Calculated properties

| Formula | Space group | Method | Result |
|---|---|---|---|
| MnNbSi | P-62m | PBEsol | volume of the unit cell (Z = 3) 120.5 Å³ |
| AuPd8Zn2 | C2/m | r2SCAN | volume of the unit cell 326.6 Å³; number of formula units Z 2 |
| CuHO5VZn | P2_12_12_1 | r2SCAN | cell volume V (36 atoms) 393.1 Å³ |
| CuPtSrZn | R3m | PBEsol | volume of the conventional unit cell (hexagonal axes, 12 atoms) 251.2 Å³; volume per atom 20.94 Å³ |
| BaNO2Ta | Cc | r2SCAN | conventional cell volume 560.0 Å³; number of formula units Z 8 |
| BN2Sb | P-3m1 | rev-vdW-DF2 | cell volume V 112.3 Å³; number of atoms in the cell 8 |
| CN4Sn2 | Aea2 | r2SCAN | cell volume V (Z = 4) 532.6 Å³ |
| MnSe | R-3m | BLYP | unit cell volume (hexagonal axes, 6 atoms) 125.7 Å³; volume per atom 20.95 Å³ |
| hcp Ag | P6_3/mmc | EAM (force field) | cell volume (2 atoms) 34.20 Å³ |
| AlCu2InSSe3 | P1 | r2SCAN | cell volume V 177.4 Å³; number of formula units Z 1; volume per atom 22.17 Å³ |
| rock-salt ClRb | Fm-3m | PBE | cell volume 301.1 Å³; number of formula units Z 4 |
| L10 HgPt | - | vdW-DF-cx | unit cell volume (2 atoms) 34.60 Å³ |